Crystal & Space group & System & Functional & Remark & Result & expt. \\
\hline
CaS4TlV & #11 & - & r²SCAN+rVV10 shifted to the HSE06 gap & - & calculated E_onset − Eg 0.32 eV; threshold energy for direct absorption of 10 per micrometer 2.75 eV; absorption coefficient at 589 nm from direct transitions 0.00 per μm; limiting efficiency of a 0.5-micrometre-thick solar cell based on the direct absorption spectrum 9.4 % & - \\
Al2FeNi & #123 & - & r2SCAN meta-GGA & - & fractional change in magnetic moment per fractional change in volume 3.34; bulk modulus under hydrostatic loading 140 GPa & - \\
RhVZn & #129 & under biaxial strain of -3% in the (001) plane, other dimensions fixed & optB88-vdW & doubtful: the average over energy may be far from the value at the Fermi level itself, and can even change the other way & density of states within about 0.2 eV of the Fermi energy 0.615 states/eV per atom & - \\
cubic In2S4Zn & - & Zn-on-In antisite, defect formation energy minimized over growth conditions & r²SCAN with HSE06 band edges & - & formation energy in the +3 charge state with the Fermi level at the valence band maximum -0.53 eV; formation energy in the +2 charge state with the Fermi level at the valence band maximum 0.43 eV; formation energy in the +1 charge state with the Fermi level at the valence band maximum 1.77 eV; formation energy in the -1 charge state with the Fermi level at the valence band maximum 2.25 eV & - \\
Co5Sb5Ta4 & #82 & - & r2SCAN meta-GGA & - & bulk-to-shear modulus ratio 1.81; vl 5.11 km s⁻¹; transverse acoustic velocity 2.88 km s⁻¹; Debye-averaged speed of sound 3.21 km s⁻¹; Debye characteristic temperature 363 K; lower limit of lattice thermal conductivity 0.88 W/m-K & - \\
AgLa3Se7Si & #173 & - & r2SCAN meta-GGA & - & maximum thickness-shear electromechanical coupling coefficient k² 3.2 %; maximum effective transverse piezoelectric stress constant of a clamped thin film 0.57 C/m²; largest piezoelectric energy harvesting (PEH) figure of merit 2.2 GPa & - \\
ordered Mg0.5Zn0.5Se & #8 & Al at the Zn position, 2a (0.75, 0, 0.25) & HSE06 hybrid DFT & - & E(+1/0) - E_VBM 2.96 eV; E_CBM - E(+1/0) 0.04 eV & - \\
Ga2(SeO4)3 & R-3 & - & r2SCAN meta-GGA & - & first-neighbor distance r(Se–O) 1.63 Å; first-neighbor distance r(Ga–O) 1.96 Å & - \\
MnO8P2Sr & #147 & - & HSE06 hybrid DFT & - & highest Mn on-site moment magnitude within atom-centered spheres 2.61 Bohr magnetons & - \\
CdI2-type I2Mn & - & - & MS2 & - & formation energy -0.59 eV/atom & formation enthalpy -242.7 kJ/mol, or -0.8385 eV/atom (298 K) \\
ordered MgGe0.5Si0.5As2 & #121 & - & HSE06 hybrid DFT & - & mean atomic volume 24.0 Å^3/atom & - \\
AuBa2Ga7 & #115 & - & r2SCAN meta-GGA & - & imaginary part of the interband dielectric function at 3 eV 16; imaginary part of the interband dielectric function at 5 eV 6.1 & - \\
BaSbSn2Sr & #44 & - & r²SCAN+rVV10 & - & Sb 5s orbital occupancy per atom 1.8; centre of gravity of the occupied Sb 5s states with respect to the Fermi energy -8.89 eV; Sb 5p orbital occupancy per atom 4.3; centre of gravity of the occupied Sb 5p states with respect to the Fermi energy -1.89 eV & - \\
SrPtSn2Si & I4mm & 119Sn Mössbauer spectrum & r2SCAN meta-GGA & - & Sn IS vs. CaSnO3 or SnO2 2.11 mm/s; nuclear quadrupole splitting of Sn -1.47 mm/s; tin electric field gradient (Vzz) 17.3 ×10²¹ V/m²; EFG asymmetry (Sn) 0.39 & - \\
La2MgVO6 & R-3 & - & r2SCAN meta-GGA & - & D_calc 6.27 g cm⁻³; formation energy ΔEcp relative to the most competing phases -16 meV per atom; crystal binding energy relative to isolated atoms 6.47 eV/atom & - \\
GaMg4Sn3Sr2 & #115 & - & r2SCAN meta-GGA & - & bulk resistivity times mean free path along the axis where the product is largest 219 ×10⁻¹⁶ Ω m² & - \\